{"compound": "GaAlSb2", "space_group": "P-4m2", "method": "LAK", "volume of the unit cell [Å³]": 122.8, "number of formula units Z": 1}
{"compound": "ScVAs2Br2", "space_group": "Pm", "method": "PBE+D3(BJ)", "volume of the unit cell [Å³]": 136.7, "number of atoms in the cell": 6}
{"compound": "Cd3ZnSe3Te", "space_group": "P3m1", "method": "r²SCAN-L", "unit cell volume [Å³]": 233.1, "number of formula units Z": 1}
{"compound": "SrLa3Li2", "space_group": "P4/mmm", "method": "DFT (PBEsol)", "conventional cell volume [Å³]": 192.5, "number of formula units Z": 1}
{"compound": "ordered Al0.25Ga0.75Sb", "space_group": "P-43m", "method": "r2SCAN meta-GGA", "unit-cell volume [Å³]": 232.3, "number of atoms in the cell": 8}
{"compound": "WV2TaC4", "space_group": "Pmm2", "method": "r2SCAN meta-GGA", "unit cell volume (8 atoms) [Å³]": 79.28, "volume per atom [Å³]": 9.909}
{"compound": "half-Heusler zirconium nickel tin", "method": "HSE06 hybrid DFT", "volume of the conventional unit cell [Å³]": 226.4, "number of formula units Z": 4}
{"compound": "ordered Al0.5Ga0.5P0.75As0.25", "space_group": "Amm2", "method": "PET-MAD-S 1.6+D3(BJ) (machine-learned potential)", "volume of the unit cell [Å³]": 330.9, "number of atoms in the cell": 16, "volume per atom [Å³]": 20.68}
{"compound": "BaCoGeO4", "space_group": "P6_3", "method": "r²SCAN+U", "unit cell volume [Å³]": 662.8, "number of atoms in the cell": 42}
{"compound": "Tc3AlC", "space_group": "Pm-3m", "method": "r2SCAN meta-GGA", "volume of the conventional unit cell (Z = 1) [Å³]": 66.10}
{"compound": "PdSnAs", "space_group": "P21/c", "method": "r²SCAN+rVV10", "volume of the conventional unit cell (12 atoms) [Å³]": 242.3}
{"compound": "Nb3VSn2C2", "space_group": "P3m1", "method": "r2SCAN meta-GGA", "unit-cell volume [Å³]": 122.6, "number of formula units Z": 1, "volume per atom [Å³]": 15.33}
{"compound": "Ba3La4O9", "space_group": "R-3m", "method": "r2SCAN meta-GGA", "volume of the conventional unit cell (hexagonal axes, Z = 3) [Å³]": 881.3}
{"compound": "GeTe2", "space_group": "Ibam", "method": "r²SCAN+rVV10", "volume of the conventional unit cell (Z = 4) [Å³]": 414.7, "volume per atom [Å³]": 34.56}
{"compound": "In2Ga3N3Sb2", "space_group": "R3m", "method": "DFT (PBEsol)", "cell volume V (hexagonal axes) [Å³]": 540.7, "number of atoms in the cell": 30, "volume per atom [Å³]": 18.02}
{"compound": "K3ClBr2", "space_group": "P-3m1", "method": "rSCAN", "cell volume V (6 atoms) [Å³]": 205.1}